DFT results

Calculations on the V_Sr defect in Ba6SrZr(BO3)6 in #148 with HSE yield a (-2/0) thermodynamic transition level above the valence band edge of 1.10 eV and a (-2/0) thermodynamic transition level below the conduction band edge of 4.77 eV.

With PBE0, we obtain for Al on Hf's site next to Sr on Hf's site in HfO2 in Pca21 (remark: the host may rearrange around Al_Hf–Sr_Hf(+3); the host may rearrange around Al_Hf–Sr_Hf(0)) a (0/+3) thermodynamic transition level above the valence band edge of 0.82 eV.

Calculations on AgTaWO6 in #146 with TASK yield a calculated difference between the minimum direct gap and the fundamental gap with the TASK functional of 0.04 eV.

Calculations on the P_Si defect in Cu2MgSiTeSe3 in #8 (growth conditions giving the lowest defect formation energy) with r²SCAN with HSE06 band edges yield a defect formation energy at mid-gap of 1.92 eV.

Calculations on GaAlAsP in R3m with r²SCAN yield a mean Ga Bader volume of 15.6 Å3, a mean Al Bader volume of 6.8 Å3, a mean As Bader volume of 35.0 Å3 and a mean P Bader volume of 29.0 Å3.

Calculations on Sc2SnN3 in #164 with AM05 yield an electronic density of states near the Fermi level (within about 0.2 eV) of 0.232 states/eV per atom.

With r²SCAN+rVV10, we obtain for CuScCl4 in #15 a conduction-band effective mass of 2.10 m_e.

With r²SCAN, we obtain for MgPdAu2 in #119 a L* (CIELAB colour) of 81, a redness (a*) of 2, a CIELAB b* (+ yellow, − blue) of 7 and a C* of 7.